Computed values

AgBC4N4 (space group P-43m), +1.5% uniaxial strain along [111] by r2SCAN => lowest optical phonon frequency at Γ (imaginary shown as negative) 38.39 cm⁻¹, mean high-frequency relative permittivity 2.433, n_avg (long-wavelength limit, mean over directions) 1.560, refractive index difference ne − no 0.013